DFT results

Crystal & System & Method & Seebeck coefficient at 600 K (doping 1e+18 per cm³) [μV/K] & Seebeck coefficient at 600 K (doping 1e+19 per cm³) [μV/K] & Seebeck coefficient at 600 K (doping 1e+20 per cm³) [μV/K] & Seebeck coefficient at 600 K (doping 1e+21 per cm³) [μV/K] \\
\hline
gamma-SeO2 & p-type conduction & r2SCAN with spin–orbit coupling & 789 & 590 & 393 & 204 \\